First-principles data

Within hybrid DFT (HSE06), Sr2MnPtO6 [I4/m, #87] is found to have a calculated band gap of 0.2 eV. Within r2SCAN+rVV10, GaPuCl5 [C2/c] is found to have an electron mass (at 3° from the normal to the bc plane) of 0.70 m_e, an electron mass (along b) of 1.4 m_e and an electron mass (at 3° from c) of 2.5 m_e. Within DFT-PBEsol, Fe3Sn4 [C2/m, #12] is found to have a current weighted mean free path at 300 K of 3.3 nm and a size of the currents spin polarisation of 0.0 %. Within DFT (r2SCAN), Ti2InC [P6_3/mmc, #194] is found to have a plasma frequency of 3.60 eV, a rms Fermi velocity of 5.15 ×10⁵ m/s, a resistivity times mean free path of 19.9 ×10⁻¹⁶ Ω m², a lowest plasma frequency of 1.74 eV, a highest plasma frequency of 4.24 eV and a resistivity times mean free path along best axis of 14.4 ×10⁻¹⁶ Ω m². CaLaCoNbO6 [Pc] was studied in hybrid DFT (HSE06), where its volume equals 12 Å³ per atom. Within r2SCAN+rVV10, Y5Se6 [C2/m] is found to have a permittivity at 633 nm (ε1) of -0.07 and a permittivity at 633 nm (ε2) of 1.2. Within DFT (r2SCAN), Na6(SO4)2ClF [Fm-3m] is found to have a mean Bader charge (Na) of 0.89 e, a mean Bader charge (S) of 4.08 e, a mean Bader charge (Cl) of -0.86 e, a mean Bader charge (O) of -1.47 e and a mean Bader charge (F) of -0.88 e. Within DFT (r2SCAN), Hf4Pd2In5 [P2/m, #10] is found to have a mean interband ε2 from 800 to 2500 nm of 39. Within HISS, SrSbPO6 [P312, #149] (keeping the SrSbAsO6 lattice) is found to have a calculated smallest direct gap of 5.793 eV. Sc7BBr12 [R-3] was studied in r2SCAN+rVV10, where its field gradient Vzz (B) equals 0.01 ×10²¹ V/m², its field gradient's asymmetry (B) equals 0.06, its quadrupole coupling size (B) equals 0.0097 MHz and its highest NQR line (B) equals 0.0049 MHz. NaRh2NbO6 [P2_12_12_1, #19] was studied in DFT (r2SCAN), where its net magnetic moment equals 0.0 μB per atom. InAlPAs [Pmm2] was studied in DFT (r2SCAN) (remark: without LO-TO splitting), where its highest zone-center phonon frequency equals 413 cm⁻¹. Within hybrid DFT (HSE06), ordered Pd3Te0.5Se3.5 [Cm, #8] is found to have a density of states within about 0.4 eV of the Fermi level of 0.316 states/eV per atom. SrAlSi [P4/nmm, #129] (keeping the CaAlSi lattice) was studied in DFT (r2SCAN), where its resistivity at 300 K equals 34 μΩ cm. hexagonal perovskite Ba5Nb4O15(10-10) (half a plane of O termination above Ba2NbO2) was studied in DFT (r2SCAN), where its filled surface states above valence top equals 0.10 eV and its tensile surface stress averaged over directions equals -0.4 N/m. Within r2SCAN+rVV10 with HSE06 band edges, orthorhombic dimolybdenum carbide (010) on a tetragonal Ba4Sb2O(101) substrate (remark: this method failed a lab check: a barrier's change between two metals on one substrate) is found to have an electron barrier of 0.0590 eV and a hole barrier of 0.897 eV.